Calculated properties

Mg13AlTe7Se7 (#146) | HSEsol | computed bandgap energy: 1.16 eV
RuCu2O5 (I4mm), -0.8% biaxial strain in the (001) plane | LDA | computed bandgap energy: 0.00 eV
Ca2CoIn8 (#123) | r²SCAN | computed bandgap energy: 0.00 eV
C3H4O2N2 (C2/c) | DD-RSH-CAM | computed bandgap energy: 8.07 eV
Sr2Ir2CuSi3 (#38), (010) surface plane, d_slab = 6.3 Å | HSE06 | computed bandgap energy: 0.00 eV
Ca3Pb2SnTe6 (#12) | HSE06 | computed bandgap energy: 1.81 eV
Y3AlS6 (#36) | HSE06 | computed bandgap energy: 3.22 eV
Sr2Ni12Ge7 (#174) | r²SCAN | computed bandgap energy: 0.00 eV
RbPaI6 (#12) | HSE06 | computed bandgap energy: 2.35 eV
CdSc4C2S (#187), in the unit cell of MgSc4C2S | vdW-DF-cx | computed bandgap energy: 0.00 eV
Ba2Pu2O7 (Imma) | r²SCAN+U | computed bandgap energy: 1.34 eV
TlSmTe2 (R-3m) | GW (G0W0 from r²SCAN) (remark: 4f levels left out) | computed bandgap energy: 1.43 eV
Zn3Au10F8 (P2/m), no spin | r²SCAN | computed bandgap energy: 0.00 eV
HfPtSi (#189) | HSE06 | computed bandgap energy: 0.00 eV
ScBi2Se4 (R-3m) | HISS | computed bandgap energy: 0.00 eV
MgNiMn3O8 (#166) | r²SCAN+U | computed bandgap energy: 2.13 eV
K2ReBr2Cl4 (C2/m) | HSE06 | computed bandgap energy: 2.86 eV
YGeTe3 (#162) | HSE06 | computed bandgap energy: 1.37 eV
Sc2Pb (#194) | HSE12+SOC | computed bandgap energy: 0.00 eV
SrGaSbO (P63mc) | HSE06 | computed bandgap energy: 1.68 eV
Fe2P5O15 (Pc) | HSE06 | computed bandgap energy: 1.03 eV
Mg3Ni2Ir3B (#189) | r²SCAN | computed bandgap energy: 0.00 eV
ordered In0.6Al0.4As (#119) | HSE06 | computed bandgap energy: 1.13 eV
C6H6Cl2CuN4 (P-1) | r²SCAN+rVV10 | computed bandgap energy: 1.35 eV